DFT results

Al2 C1 Fe2 La2 (C2/m, monoclinic), biaxial ε$_∥$ = +0.8%, (001) plane by r²SCAN -> density of states N(E) averaged over approximately E$_F$ ± 0.2 eV 0.622 states/eV per atom, E$_{strain}$ 1.168 meV per atom, half-trace of the in-plane stress tensor (compression negative) 1.160 GPa
In4 La1 Rh2 Sr1 (Amm2, orthorhombic) by r²SCAN -> nearest-neighbour bond length d(La–Rh) 2.70 angstrom, nearest-neighbour bond length d(Rh–In) 2.77 angstrom, nearest-neighbour bond length d(Sr–Rh) 2.88 angstrom
S5 Y2 Zr1 (Pnma, orthorhombic) by r²SCAN (remark: without LO-TO splitting) -> maximum zone-center phonon frequency (no LO-TO splitting) 361 cm^-1
Au1 Ga3 Mg3 Pd2 (P$\bar{6}$2m, hexagonal) by r²SCAN -> mean Mg Bader volume 5.9 Å^3, mean Pd Bader volume 26.2 Å^3, mean Au Bader volume 25.5 Å^3, mean Ga Bader volume 18.4 Å^3
Al5 Nb1 W2 (P4/mmm, tetragonal) by PET-MAD-S 1.6 (machine-learned potential) (remark: without LO-TO splitting) -> maximum zone-center phonon frequency (no LO-TO splitting) 354 cm^-1
Au1 Co1 F6(010) surface (P$\bar{1}$, triclinic), terminated by F over F and F, from the bulk band edges by HSE06 -> surface ionization potential 10.30 eV
La2BiAs (P63/mmc) by r2SCAN+rVV10 -> Re(ε) at 633 nm 9.2, imaginary relative permittivity (2nk) at 633 nm 9.0
O8 Ti3 Zn2 (C2/m, monoclinic) by r2SCAN shifted to the HSE06 gap -> refractive index (589 nm, nearly ⊥ bc plane) 2.12, index of refraction along b at a wavelength of 589 nm 2.31, refractive index at 8° from [001] at a wavelength of 589 nm 2.34
Ba8In8O19 (Cm) by HSE06 -> net magnetization 0.00 μ_B/atom
CuAu (101)/diamond-structured C (111) stack by r2SCAN+rVV10 with HSE06 band edges -> φ$_{Bn}$ 3.75 eV
Ac1 Cs4 O12 Pa3 (Im$\bar{3}$m, cubic) by r²SCAN -> average volume per atom 18.5 Å³ per atom
Al2 Nb3 (P4/mbm, tetragonal) by r²SCAN -> elastic modulus c$_{11}$ 291 GPa, elastic modulus c$_{12}$ 108 GPa, elastic modulus c$_{13}$ 108 GPa, elastic modulus c$_{33}$ 261 GPa, elastic modulus c$_{44}$ 124 GPa, elastic modulus c$_{66}$ 107 GPa
As1 Ba4 Br2 S1 (P2/m, monoclinic) by r2SCAN+rVV10 -> electron occupation of the 3p subshell per sulfur atom 5.4, occupied S 3p band centre relative to E$_F$ -3.99 eV, electron occupation of the 4p subshell per bromine atom 5.8, occupied Br 4p band centre relative to E$_F$ -6.11 eV
Mg1 Mo3 S4 (P$\bar{1}$, triclinic), O atom occupying a S lattice site (O$_{\mathrm{S}}$), most favourable growth environment for this defect, position 2i, (x, y, z) = (0.4, 0.21, 0.14) by r2SCAN with HSE06 band edges -> defect formation enthalpy with the Fermi energy at midgap 1.20 eV
amorphous Al3O3N, interstitial F, mean over sites, Fermi level at the valence band's top, against F2 molecules by HSE06 (remark: this method failed its lab check in oxides; a learned potential made the glass; the carrier often lies away from the defect) -> defect formation enthalpy in charge state 0 -1.99 eV
La3 Ni2 Zn2 (C2/m, monoclinic) by r²SCAN -> elastic modulus c$_{11}$ 74.6 GPa, elastic modulus c$_{12}$ 45.4 GPa, elastic modulus c$_{13}$ 40.3 GPa, elastic modulus c$_{22}$ 62.6 GPa, elastic modulus c$_{23}$ 46.8 GPa, elastic modulus c$_{33}$ 82.2 GPa